Computed values

## Cs4MgZn5Te8 (space group #5)
r2SCAN meta-GGA results
unit cell volume: 1282 Å³
number of atoms in the cell: 36